{"formula": "orthorhombic niobium pentoxide (Nb2O5)", "sg": "#62", "xc": "r2SCAN", "ρ_calc [g/cc]": 3.86, "cohesive energy [eV per atom]": 6.67, "experiment": "Nb2O5 (phase not stated): density 4.55 g/cm³, cohesive energy 6.85 eV per atom (atomization enthalpy at 298 K, from measured heats, thermochemical cycle)"}
{"formula": "orthorhombic silver sulfate", "sg": "#70", "xc": "r2SCAN", "ρ_calc [g/cc]": 5.41, "energy above the lowest-energy combination of other phases [meV atom⁻¹]": -38, "cohesive energy [eV per atom]": 3.85, "experiment": "density 5450 kg/m³ (302 K)"}
{"formula": "monoclinic As1 Ca4 N2 P1 Zn2", "sg": "#6", "xc": "HSE06", "ρ_calc [g/cc]": 3.643, "average nearest-neighbour interatomic distance [Å]": 2.206, "cell length a [Å]": 6.691, "length of lattice vector b [Å]": 3.809, "unit-cell parameter c [Å]": 7.960, "conventional unit cell angle β [°]": 107.3}
{"formula": "orthorhombic Mg1 P2 Zn2", "sg": "#43", "xc": "r2SCAN+rVV10", "ρ_calc [g/cc]": 3.86, "cohesive energy [eV per atom]": 2.82}
{"formula": "monoclinic Al1 Au6 S2", "sg": "#11", "xc": "r2SCAN", "ρ_calc [g/cc]": 12.00, "energy above the lowest-energy combination of other phases [meV atom⁻¹]": 187, "cohesive energy [eV per atom]": 3.53, "DOS at the Fermi level [per eV per atom]": 0.27}
{"formula": "amorphous Al47Si29P15Li9 oxide", "xc": "r2SCAN+rVV10", "remark": "a learned potential made the glass", "volumetric mass density [g/cc]": 2.601, "tensile modulus [GPa]": 82.514, "average coordination number of the cations": 4.170, "bond length (mean) [Å]": 1.724, "ΔE_form [eV per atom]": -2.948}
{"formula": "orthorhombic tricopper arsenide (Cu3As)", "sg": "#63", "case": "nonmagnetic calculation", "xc": "r2SCAN+rVV10", "ρ_calc [g/cc]": 8.43, "cohesive energy [eV per atom]": 3.85, "DOS at the Fermi level [per eV per atom]": 0.356, "experiment": "Cu3As (hexagonal): density 8 g/cm³"}
{"formula": "tantalum aluminum zirconium oxide glass (Al/(Ta+Al+Zr) = 0.14, Zr/(Ta+Al+Zr) = 0.11)", "xc": "r2SCAN+rVV10", "remark": "a learned potential made the glass", "volumetric mass density [g/cc]": 6.925, "tensile modulus [GPa]": 91.731, "average coordination number of the cations": 5.478, "bond length (mean) [Å]": 1.955, "ΔE_form [eV per atom]": -3.097}
{"formula": "amorphous As37Ga23S40", "xc": "r2SCAN+rVV10", "remark": "a learned potential made the glass", "volumetric mass density [g/cc]": 3.854, "tensile modulus [GPa]": 34.021, "CN_avg": 3.043, "bond length (mean) [Å]": 2.366, "ΔE_form [eV per atom]": -0.322}
{"formula": "trigonal In1 Sb1 Sn1", "sg": "#156", "xc": "r2SCAN+rVV10", "ρ_calc [g/cc]": 6.83, "cohesive energy [eV per atom]": 2.99, "DOS at the Fermi level [per eV per atom]": 0.355}
{"formula": "triclinic Ba2 Ga1 O3", "sg": "#2", "xc": "r2SCAN", "ρ_calc [g/cc]": 5.30, "energy above the lowest-energy combination of other phases [meV atom⁻¹]": 66, "cohesive energy [eV per atom]": 5.05}
{"formula": "hafnium zirconium aluminum oxide glass (Zr/(Hf+Zr+Al) = 0.4, Al/(Hf+Zr+Al) = 0.14)", "xc": "r2SCAN+rVV10", "remark": "a learned potential made the glass", "volumetric mass density [g/cc]": 7.244, "tensile modulus [GPa]": 152.337, "average coordination number of the cations": 6.284, "bond length (mean) [Å]": 2.085, "ΔE_form [eV per atom]": -3.647}
{"formula": "monoclinic Ca2 O6 Ti1 W1", "sg": "#14", "xc": "r2SCAN+U", "ρ_calc [g/cc]": 5.83, "energy above the lowest-energy combination of other phases [meV atom⁻¹]": 51}
{"formula": "rhombohedral Ca4 Pd1 Se6", "sg": "#167", "xc": "PBEsol", "ρ_calc [g/cc]": 4.701, "average nearest-neighbour interatomic distance [Å]": 2.696, "cell length a [Å]": 11.38, "unit-cell parameter c [Å]": 14.00, "mean distance between the Se site and its first-shell neighbors [Å]": 2.563}
{"formula": "BaIn2Pb6", "sg": "Immm", "xc": "r2SCAN", "ρ_calc [g/cc]": 9.17, "cohesive energy [eV per atom]": 2.80, "DOS at the Fermi level [per eV per atom]": 0.432}
{"formula": "yttrium titanium aluminum oxide glass (Ti/(Y+Ti+Al) = 0.26, Al/(Y+Ti+Al) = 0.24)", "xc": "r2SCAN+rVV10", "remark": "a learned potential made the glass", "volumetric mass density [g/cc]": 4.505, "tensile modulus [GPa]": 119.928, "average coordination number of the cations": 5.860, "bond length (mean) [Å]": 2.120, "ΔE_form [eV per atom]": -3.600}
{"formula": "Ti2CAs", "sg": "P63/mmc", "xc": "r2SCAN", "ρ_calc [g/cc]": 5.72, "energy above the lowest-energy combination of other phases [meV atom⁻¹]": 13, "cohesive energy [eV per atom]": 5.96, "DOS at the Fermi level [per eV per atom]": 0.64}
{"formula": "orthorhombic niobium dioxyfluoride (NbO2F)", "sg": "#46", "xc": "r2SCAN", "ρ_calc [g/cc]": 3.99, "experiment": "NbO2F (Pm-3m): density 4 g/cm³"}
{"formula": "tetragonal Nb2 Pd3 Pt1 Ti6", "sg": "#107", "xc": "r2SCAN", "ρ_calc [g/cc]": 8.476, "average nearest-neighbour interatomic distance [Å]": 2.722, "cell length a [Å]": 4.566, "unit-cell parameter c [Å]": 18.55, "mean Pd–neighbor distance (14 nearest neighbors) [Å]": 2.934, "mean Pt–neighbor distance (14 nearest neighbors) [Å]": 2.928}
{"formula": "monoclinic O48 Sb2 Sn17 Ti5", "sg": "#5", "xc": "r2SCANh", "ρ_calc [g/cc]": 6.48, "energy above the lowest-energy combination of other phases [meV atom⁻¹]": 39}
{"formula": "tetragonal La4 N5 Ta1", "sg": "#79", "xc": "r2SCAN", "ρ_calc [g/cc]": 7.97, "energy above the lowest-energy combination of other phases [meV atom⁻¹]": 29, "cohesive energy [eV per atom]": 6.25, "DOS at the Fermi level [per eV per atom]": 0.32}
{"formula": "monoclinic Cl6 Ir1 Mg1", "sg": "#5", "xc": "r2SCAN+rVV10", "ρ_calc [g/cc]": 3.90}
{"formula": "LiNi2O4", "sg": "Imma", "xc": "r2SCAN+U", "ρ_calc [g/cc]": 4.84, "energy above the lowest-energy combination of other phases [meV atom⁻¹]": -14}
{"formula": "tetragonal Ga1 Ni1 S4 Sb1", "sg": "#91", "xc": "r2SCAN+rVV10", "ρ_calc [g/cc]": 4.47, "energy above the lowest-energy combination of other phases [meV atom⁻¹]": 102, "cohesive energy [eV per atom]": 3.75}
{"formula": "amorphous Si24S76", "xc": "r2SCAN+rVV10", "remark": "a learned potential made the glass", "density d [g/cc]": 1.87}
{"formula": "orthorhombic silver metagermanate (Ag2GeO3)", "sg": "#19", "xc": "r2SCAN+rVV10", "ρ_calc [g/cc]": 6.60, "energy above the lowest-energy combination of other phases [meV atom⁻¹]": 35, "cohesive energy [eV per atom]": 4.13}
{"formula": "YScCS", "sg": "P-6m2", "xc": "PBEsol", "ρ_calc [g/cc]": 4.419, "average nearest-neighbour interatomic distance [Å]": 2.480, "cell length a [Å]": 3.544, "unit-cell parameter c [Å]": 12.30, "average distance from the S site to its 6 nearest neighbors [Å]": 2.725}
{"formula": "monoclinic Ag1 Cu1 In2 S2 Te2", "sg": "#5", "xc": "r2SCAN+rVV10", "ρ_calc [g/cc]": 5.59, "energy above the lowest-energy combination of other phases [meV atom⁻¹]": 59, "cohesive energy [eV per atom]": 3.39}
{"formula": "rhombohedral N3 Ta2 Ti2", "sg": "#166", "xc": "r2SCAN", "ρ_calc [g/cc]": 10.63, "energy above the lowest-energy combination of other phases [meV atom⁻¹]": 43, "cohesive energy [eV per atom]": 7.17, "DOS at the Fermi level [per eV per atom]": 0.45}
{"formula": "In5NP3As", "sg": "R3m", "xc": "r2SCAN", "ρ_calc [g/cc]": 5.199, "average nearest-neighbour interatomic distance [Å]": 2.447, "cell length a [Å]": 4.082, "unit-cell parameter c [Å]": 50.20, "mean distance between the In site and its first-shell neighbors [Å]": 2.495}
{"formula": "monoclinic Si1 Ta1", "sg": "#12", "case": "nonmagnetic calculation", "xc": "r2SCAN", "ρ_calc [g/cc]": 10.91, "cohesive energy [eV per atom]": 6.64, "DOS at the Fermi level [per eV per atom]": 0.333}
{"formula": "HfTi4Se10", "sg": "C2/m", "xc": "r2SCAN+D4", "ρ_calc [g/cc]": 5.57, "energy above the lowest-energy combination of other phases [meV atom⁻¹]": 9, "DOS at the Fermi level [per eV per atom]": 0.08}